Simulation summary

According to a learned potential, quasi-harmonic to first order, at constant pressure, on a structure that the potential relaxed and DFT didn't, orthorhombic Fe3Co2B4 (iron cobalt boride) (space group Immm, #71) has a Cp at room temperature (MLIP) of 169.2 J/(mol K). At the a learned potential, quasi-harmonic to first order, at constant pressure, on a structure that the potential relaxed and DFT didn't level, cubic Na6PdI8 (sodium palladium iodide) (space group Fm-3m, #225) shows a Cp at room temperature (MLIP) of 381 J/(mol K). At the a learned potential, quasi-harmonic to first order, at constant pressure, on a structure that the potential relaxed and DFT didn't level, Pb6Mg2Ge11O30 (space group P3) shows a Cp at room temperature (MLIP) of 882 J/(mol K). At the a learned potential, quasi-harmonic to first order, at constant pressure, on a structure that the potential relaxed and DFT didn't level, Tm3Ga2Ge3 (space group Cmcm) shows a Cp at room temperature (MLIP) of 196.0 J/(mol K). According to a learned potential, quasi-harmonic to first order, at constant pressure, on a structure that the potential relaxed and DFT didn't, trigonal MgNb2CN2 (space group P-3m1, #164) has a Cp at room temperature (MLIP) of 112.2 J/(mol K). At the PET-OMat, quasi-harmonic to first order, at constant pressure (on a structure that the potential relaxed and DFT didn't) level, tetragonal YCoC (yttrium cobalt carbide) (space group P4_2/mmc, #131) shows a Cp at room temperature (MLIP) of 61.5 J/(mol K). At the PET-OMat, quasi-harmonic to first order, at constant pressure, on a structure that the potential relaxed and DFT didn't level, tetragonal Tl2PbSb (thallium lead antimonide) (space group P4/nmm, #129) shows a Cp at room temperature (MLIP) of 106.8 J/(mol K). According to a learned potential, quasi-harmonic to first order, at constant pressure, on a structure that the potential relaxed and DFT didn't, Ti5GaSb2 (space group I4/mcm) has a Cp at room temperature (MLIP) of 188.0 J/(mol K). According to PET-OMAD, quasi-harmonic to first order, at constant pressure (on a structure that the potential relaxed and DFT didn't), tetragonal ordered Na0.5Li0.5Bi (space group P4/mmm, #123) has a Cp at room temperature (MLIP) of 49.8 J/(mol K). At the a learned potential, quasi-harmonic to first order, at constant pressure, on a structure that the potential relaxed and DFT didn't level, hexagonal LuPdAs (lutetium palladium arsenide) (space group P6_3mc, #186) shows a Cp at room temperature (MLIP) of 74.4 J/(mol K). According to a learned potential, quasi-harmonic to first order, at constant pressure, on a structure that the potential relaxed and DFT didn't, hexagonal Nb-Ga compound Nb5Ga4 (space group P6_3/mcm, #193) has a Cp at room temperature (MLIP) of 211.5 J/(mol K). At the a learned potential, quasi-harmonic to first order, at constant pressure, on a structure that the potential relaxed and DFT didn't level, hexagonal MgNi2RuB2 (magnesium nickel ruthenium boride) (space group P6_222, #180) shows a Cp at room temperature (MLIP) of 126.0 J/(mol K). At the a learned potential, quasi-harmonic to first order, at constant pressure, on a structure that the potential relaxed and DFT didn't level, hexagonal Sc2Nb3Sn3B (scandium niobium tin boride) (space group P6_3/mcm, #193) shows a Cp at room temperature (MLIP) of 207.0 J/(mol K). At the a learned potential, quasi-harmonic to first order, at constant pressure, on a structure that the potential relaxed and DFT didn't level, orthorhombic Y-Pd-Ga compound YPd2Ga (space group Pnma, #62) shows a Cp at room temperature (MLIP) of 98.0 J/(mol K). According to PET-OMAD, quasi-harmonic to first order, at constant pressure, on a structure that the potential relaxed and DFT didn't, monoclinic Cs-Ga-Bi compound Cs6GaBi3 (space group P2_1/m, #11) has a Cp at room temperature (MLIP) of 263 J/(mol K). According to PET-OMAD, quasi-harmonic to first order, at constant pressure (on a structure that the potential relaxed and DFT didn't), LiSrPd (space group P4/nmm) has a Cp at room temperature (MLIP) of 71.7 J/(mol K).